We ran a search for surface states (r²SCAN+rVV10) on tetragonal germanium ditelluride (space group #122) (remark: a narrow gap among heavy atoms, without spin-orbit coupling) and found that its theoretical in-gap extent of unoccupied surface states below the bulk CBM is 0.00 eV, its theoretical intrusion of filled surface bands into the bulk gap is 0.00 eV and its theoretical portion of the bandgap spanned by surface states is 0.00 eV.